crystal	symmetry	case	theory	remark	result
BaScHS2	No. 123	-	HSE	-	calculated minimum vertical gap between the valence and conduction bands 2.76 eV; calculated band gap including spin-orbit coupling 2.34 eV
Tl3La2TmS6	C2/m	-	r²SCAN+rVV10	-	minimum Tm–S interatomic distance 2.72 Å; minimum La–S interatomic distance 2.88 Å; minimum Tl–S interatomic distance 3.19 Å
CaY2ZrO6	No. 146	magnesium-for-yttrium substitution (Mg_Y), site 3a at 0 0 0.22	r²SCAN with HSE06 band edges	-	PL band width W(300 K) for electron capture by the 0 state 0.69 eV
O60Y40 glass	-	interstitial boron atom (B_i), mean over sites	HSE	this method missed its lab check; a learned potential made the glass; only 2 of 6 sites gave a value	vertical transition level (+2 → +1) relative to the valence band maximum 5.06 eV; vertical (Franck–Condon) +2 → +1 transition level below the CBM 0.14 eV
Na2PdH2	No. 139	-	r²SCAN + spin-orbit coupling	The undoped crystal's own electrons and holes change the coefficient by 10 μV/K or more up to 10²⁰ per cm³ at 300 K, up to 10²¹ at 600 K and up to 10²¹ at 900 K, and the second set's often at heavier doping and lower temperature too. Those values, of which some even have their sign reversed, hang on the overlap, and on giving electrons and holes the same relaxation time. r2SCAN can close a real gap. HSE06 gives these bands no gap	undoped conductivity σ divided by scattering time τ at 300 K 62 ×10¹⁸ per Ω m s; undoped conductivity σ divided by scattering time τ at 600 K 63 ×10¹⁸ per Ω m s; undoped conductivity σ divided by scattering time τ at 900 K 67 ×10¹⁸ per Ω m s
Yb3OSF5	No. 6	-	HSE	-	calculated E_gap 2.2 eV
NbWB3	No. 63	-	r²SCAN	-	imaginary dielectric function ε2 (interband only) at 3 eV 12; imaginary dielectric function ε2 (interband only) at 5 eV 11
ordered Zr0.5Ti0.5Se2	No. 10	-3% uniaxial strain along [010], other dimensions held	r²SCAN+D3(BJ)	-	frequency of the lowest Γ-point optical mode (negative values denote imaginary frequencies) -67.91 cm-1
GaVSe3	No. 62	-	r²SCAN	-	mean-field transition temperature TMF 91 K; paramagnetic Curie temperature θp 91 K; spin wave (SW) bandwidth WSW 43 meV
LiTi2(AsO4)3	No. 167	-	r²SCAN + spin-orbit coupling	-	spin-orbit-induced spin splitting in the valence band 0.00 meV; spin-splitting parameter α of the valence band 0.00 eV Å; energy separation of the spin-split conduction bands 0.00 meV; conduction-band spin-splitting coefficient α 0.00 eV Å
MgPd7As2Te2	I4/mmm	-	r²SCAN	-	EFG asymmetry parameter η at the Te site 0.00
Sr2VN3	No. 15	nickel-for-vanadium substitution (Ni_V)	r²SCAN with HSE06 band edges	further charges may be stable	(+2/+1) thermodynamic transition level above the valence band edge 0.63 eV; (+2/+1) thermodynamic transition level below the conduction band edge 1.90 eV; (+1/-1) thermodynamic transition level above the valence band edge 1.50 eV; (+1/-1) thermodynamic transition level below the conduction band edge 1.04 eV; (-1/-2) thermodynamic transition level above the valence band edge 1.56 eV; (-1/-2) thermodynamic transition level below the conduction band edge 0.97 eV